Calculated properties

monoclinic Sr₄RhTi₃O₁₂ (space group C2/m, monoclinic) / HSE06 hybrid DFT / sizes of the largest moments within atomic spheres (Rh) 0.55 μB
tetragonal Cs₂NaNbOF₅ (space group I4mm, tetragonal) / HSE06 hybrid DFT / sizes of the largest moments within atomic spheres (Nb) 0.39 μB
triclinic LiHg₂CdF₈ (space group P1̄, triclinic) / HSE06 hybrid DFT / sizes of the largest moments within atomic spheres (Hg) 0.16 μB / sizes of the largest moments within atomic spheres (F) 0.12 μB
rhombohedral La₂CoMnO₆ (space group R3̄, rhombohedral) / HSE06 hybrid DFT / sizes of the largest moments within atomic spheres (Mn) 2.75 μB / sizes of the largest moments within atomic spheres (Co) 2.55 μB
monoclinic CaNb(PO₄)₂ (space group C2/m, monoclinic) / HSE06 hybrid DFT / sizes of the largest moments within atomic spheres (Nb) 0.47 μB
monoclinic LaCeBr₅ (space group P2₁/m, monoclinic) / HSE06 hybrid DFT / sizes of the largest moments within atomic spheres (Ce) 1.20 μB / sizes of the largest moments within atomic spheres (La) 0.14 μB
CuAs2O6 (space group P42/mnm) / HSE06 hybrid DFT / sizes of the largest moments within atomic spheres (Cu) 0.79 μB
monoclinic CoNb₂(P₂O₇)₃ (space group P2₁/c, monoclinic) / HSE06 hybrid DFT / sizes of the largest moments within atomic spheres (Co) 2.65 μB